Calculated properties

At the r2SCAN+rVV10 level, the Cr(110)–monolayer MoTe2 interface shows a unrelaxed work of separation of 1.65 J/m², a spacing of 2.46 Å, a work function of the contact of 4.92 eV and a change of vacuum level on adding the sheet of -0.584 eV.